Calculated properties

According to HSE, the (1 0 0) FeNi₃ surface (P4/nmm) (3.7 Å thin film) has a density of electronic states g(E) within roughly 0.2 eV on either side of the Fermi level of 0.317 states/eV per atom, a spin polarization ratio near the Fermi energy of -32.49 % and a maximum local spin moment of 3.235 μB.